Simulation summary

r²SCAN predicts that the V_{Ni}[0] defect (4-fold site) in tetragonal Ca2NbNi3As4 in P-4m2 (30-atom host supercell) has a density of states within about 0.4 eV of the Fermi level of 0.469 states/eV per atom.
r²SCAN+SOC gives tetragonal YSiGe in I-4m2 ((1,1) superlattice) a density of states within about 0.4 eV of the Fermi level of 0.341 states/eV per atom.
HSE06 predicts that Ni3Zn2PtCu9 in Cm has a density of states within about 0.4 eV of the Fermi level of 0.343 states/eV per atom.
r²SCAN gives the Ge_{Al} defect (next to 8 Ni) in orthorhombic Ni3CuAl4 in Pmmm (1 of 16 replaced) a density of states within about 0.4 eV of the Fermi level of 0.320 states/eV per atom.
HSE06 predicts that a neutral Si-on-Au antisite (4-fold site) in Y3Au4Si4 in Immm (33-atom cell) has a density of states within about 0.4 eV of the Fermi level of 0.254 states/eV per atom.
vdW-DF-cx gives tetragonal Sc2Ir11AuIn2 in I4/mmm a density of states within about 0.4 eV of the Fermi level of 0.927 states/eV per atom.
r²SCAN gives the O_{i}[0] defect in cubic Nb15In in Pm-3m (32-atom host supercell) a density of states within about 0.4 eV of the Fermi level of 0.967 states/eV per atom.
HISS predicts that the Sn_{Pd} defect in B2 PdAl (Sn doping level: 6.25%) has a density of states within about 0.4 eV of the Fermi level of 0.221 states/eV per atom.